First-principles data

| Formula | Symmetry | Functional | Result |
|---|---|---|---|
| Ir2AlIn | P-3m1, trigonal | MACE-MPA-0 (machine-learned potential) | unit-cell volume 185.2 Å³; number of formula units Z 3 |
| EuH4B2O2 | P1, triclinic | r2SCAN meta-GGA | unit-cell volume (Z = 1) 82.17 Å³ |
| FeBiTe | P21/c, monoclinic | DFT (PBEsol) | unit-cell volume (12 atoms) 252.4 Å³ |
| ordered Cd0.5Zn0.5Te | P3m1, trigonal | Stillinger-Weber (force field) | unit-cell volume 124.1 Å³; number of atoms in the cell 4; volume per atom 31.02 Å³ |
| Ti3In | Cmcm, orthorhombic | DFT (PBEsol) | unit-cell volume (16 atoms) 278.7 Å³ |
| RbKSn2O3 | R-3m, rhombohedral | r2SCAN+rVV10 | unit-cell volume (hexagonal axes) 457.2 Å³; number of atoms in the cell 21 |
| GeBi2Te4 | I-4m2, tetragonal | PET-MAD-S 1.6 (machine-learned potential) | unit-cell volume (Z = 2) 471.7 Å³ |
| Rh4As2P3Te3 | P1, triclinic | r2SCAN meta-GGA | unit-cell volume (12 atoms) 220.6 Å³ |